Formula, Symmetry, Functional, Result
C12H4F4At2O2, "P-1, triclinic", rVV10, modulus of rigidity (Hill average) 4.59 GPa; Hill Young's modulus EH 12.38 GPa; isotropic Poisson ratio (VRH) 0.348
BeCd3TeSe3, R3m, Hartree-Fock+SOC, modulus of rigidity (Hill average) 22.99 GPa; Hill Young's modulus EH 59.70 GPa; ω_max(Γ) of the simulation cell 370.7 cm⁻¹; formation energy referenced to the P-43m phases of BeCd3Se4 and BeCd3Te4 16.48 meV/atom; isotropic Poisson ratio (VRH) 0.298; polycrystalline longitudinal elastic wave velocity vl 3.973 km/s